Formula	Space group	System	Theory	Result
barium scandium nitride BaScN3	Pm-3m	-	PET-MAD-S 1.6 (machine-learned potential)	formation energy -0.1 eV per atom
CoPd2Te2	Ibam	-	r²SCAN	bulk modulus 99 GPa
Ni-Au-Zn compound NiAu4Zn3	P4/mmm	-	r²SCAN	reflectance (450 nm) 64 %; reflectance (550 nm) 70 %; reflectance (633 nm) 74 %; reflectance (650 nm) 75 %
potassium thallium iridium fluoride KTlIrF6	P-31c	-	r²SCAN	calculated band gap 0.5 eV
lithium manganese scandium sulfide LiMnSc4S8	Cm	neutral missing Sc atom (VSc), 2a position, fractional coordinates 0.76, 0, 0.27, scandium-rich environment	r²SCAN	unrelaxed formation energy 7.57 eV; change of net moment -3 μB
Ac-Mg-Ni-Zn compound Ac3Mg3Ni2Zn	P-62m	-	GGA-PBEsol	bulk modulus 52 GPa
actinium mercury oxide Ac2HgO2	I4/mmm	-	r²SCAN+rVV10	electrons per atom (filled shells, Hg 5d) 9.9; band centre from the Fermi level (filled shells, Hg 5d) -7.72 eV; electrons per atom (filled shells, Ac 6d) 1.5; band centre from the Fermi level (filled shells, Ac 6d) -3.91 eV; electrons per atom (filled shells, Ac 5f) 0.4; band centre from the Fermi level (filled shells, Ac 5f) -3.81 eV
ordered GeTe0.75Se0.25	R3m	-	r²SCAN+rVV10	percent change of axes for 1 percent of volume (a) 0.16; percent change of axes for 1 percent of volume (c) 0.69
LiCm2HO3	Immm	-	r²SCAN	quadrupole coupling size (H) 0.019 MHz; highest NQR line (H) 0.015 MHz
Sr2EuReO6	P21/c	-	r²SCAN	states at Fermi level with spin-orbit coupling 0.47 per eV per atom
rubidium lithium neptunium telluride Rb2Li2NpTe4	C2/m	-	r²SCAN+rVV10	sizes of spin moments (with spin-orbit coupling, Np) 3.11 μB
Lu15MgTi7SbO40	P1	-	r²SCANh	formation energy -3.5 eV per atom